Computed values

Q: What does r2SCAN give for SrLa2IrO6 [P2_1/c]?
A: The energy above the convex hull is 75 meV atom⁻¹, the E_coh per atom is 6.08 eV atom⁻¹, the mass density is 7.43 g cm⁻³ and the ΔHf (incl. SOC) is -2.714 eV atom⁻¹.